DFT results

r2SCAN run on Zr4RhPd in P4/mcc finished: electric field gradient (EFG) Vzz at zirconium nuclei = 7.56 ×10²¹ V/m², zirconium electric field gradient (EFG) asymmetry parameter = 0.86, Zr quadrupolar coupling constant CQ (absolute value) = 32.2 MHz, highest-frequency Zr NQR line = 8.70 MHz, electric field gradient (EFG) Vzz at rhodium nuclei = -8.83 ×10²¹ V/m², rhodium electric field gradient (EFG) asymmetry parameter = 0.00
PBEsol run on Rh7Pt in Fmm2 finished: volume = 13.7 A^3/atom
r2SCAN+D3(BJ) run on HfZr2TaS8 in C2/m, Se atom occupying a S lattice site (site 3 of 4), 1/16 substitution finished: substitution energy E_sub = 0.53 eV
MACE-MPA-0 (machine-learned potential) run on L12 ZrPt3, biaxially strained by -0.75% in the (001) plane finished: lowest q = 0 optical phonon frequency ν_opt (minus sign if imaginary) = 110.0 cm⁻¹
r2SCAN run on Sc4PtCu2Zn in R-3m finished: CIELAB lightness L* = 71, CIE a* = 2, CIE b* = 11, C*ab = 11
HSE06 run on Cs2SrMnI2Br4 in I4/mmm finished: lowest q = 0 optical phonon frequency ν_opt (minus sign if imaginary) = -25.78 cm⁻¹
r2SCAN run on RhCo3Al4 in P4/mmm, +2.25% [001] uniaxial strain, lateral dimensions fixed finished: computed bandgap = 0.00 eV
r2SCAN run on Na3SbS3 (sodium thioantimonite) in P2_13 finished: average electron effective mass = 1.20 m_0
r2SCAN run on Ag2ZnGa5 in C2/m finished: absorption cross section per particle volume (C_abs/V) for a small sphere immersed in water, 400 to 700 nm = 6.1 μm²/μm³, absorption cross section per particle volume (C_abs/V) for a small sphere immersed in water, 700 to 1350 nm = 1.7 μm²/μm³
r2SCAN run on BaP3 in C2/m finished: ΔE(VB1–VB2) = 1.23 eV
r2SCAN+U run on BaFeF5 in P2_1/c finished: isochoric specific heat capacity (298 K) = 0.524 J/g·K
r2SCAN run on Hf4SiC2As in P-6m2 finished: As quadrupolar coupling constant CQ (absolute value) = 16.5 MHz, highest-frequency As NQR line = 8.26 MHz